{"formula": "Mg(0001) on ScPdSb(110)", "xc": "r²SCAN+rVV10", "shortest distance across [Å]": 2.68, "interface dipole [eV]": 0.0166}
{"formula": "elpasolite Cs2NaScF6", "sg": "Fm-3m", "case": "Sc on Na's site", "xc": "r²SCAN with HSE06 band edges", "emission width at 300 K (hole capture at charge +1) [eV]": 0.78}
{"formula": "RbAuPaTe₃", "sg": "Cmcm", "xc": "r²SCAN+rVV10", "electrons per atom (filled shells, Rb 4p)": 6.0, "band centre from the valence band top (filled shells, Rb 4p) [eV]": -11.86, "electrons per atom (filled shells, Au 5d)": 9.7, "band centre from the valence band top (filled shells, Au 5d) [eV]": -4.48, "electrons per atom (filled shells, Pa 6d)": 2.6, "electrons per atom (filled shells, Pa 5f)": 1.9}
{"formula": "CsHg₃Br₇", "sg": "C2/m", "xc": "r²SCAN+rVV10", "electron mass (at 15° from [10−1]) [m_e]": 0.23, "electron mass (along b) [m_e]": 0.61, "electron mass (at 2° from [101]) [m_e]": 0.88}
{"formula": "La₂YAg₂", "sg": "P4/mbm", "xc": "r2SCAN", "states at the Fermi level per eV per atom of its element (La 5d)": 1.54, "states at the Fermi level per eV per atom of its element (La 4f)": 0.16, "states at the Fermi level per eV per atom of its element (Y 4d)": 1.22, "states at the Fermi level per eV per atom of its element (Ag 4d)": 0.047}
{"formula": "CsDyCdSe₃", "sg": "Cmcm", "xc": "r²SCAN+rVV10", "remark": "without LO-TO splitting", "highest zone-center phonon frequency [cm⁻¹]": 213}
{"formula": "LaPd₇", "sg": "Fm3̄m", "xc": "r2SCAN", "field gradient Vzz (La) [×10²¹ V/m²]": 0.00}
{"formula": "Pd₃Pt", "sg": "I4/mmm", "xc": "r2SCAN", "density [g/cm³]": 14.2}